DFT results

Crystal, Symmetry, Theory, Result
ScAlO3, R-3c, r2SCAN, cell volume V (hexagonal axes) 282.5 Å³; number of atoms in the cell 30
FeB-type MnB, -, BEEF-vdW, cell volume V 67.28 Å³; number of formula units Z 4
Y7InO12, Pm, PBEsol, cell volume V (Z = 1) 250.3 Å³
Al4 Cd1 Pt1, "R-3m, No. 166", PBEsol, cell volume V (hexagonal axes) 334.9 Å³; number of formula units Z 3
As1 Cl1 Se1, "P2₁/m, No. 11", r2SCAN+D3(BJ), cell volume V 147.0 Å³; number of formula units Z 2; volume per atom 24.50 Å³
SnZnSe2, P63mc, rVV10, cell volume V 222.1 Å³; number of atoms in the cell 8
Ni2 Pd5, "I4/mmm, No. 139", r2SCAN, cell volume V (Z = 2) 192.5 Å³
Cl6 Cs1 Rb1 Sn1, "F-43m, No. 216", PET-OMat-S (machine-learned potential), cell volume V (36 atoms) 1195 Å³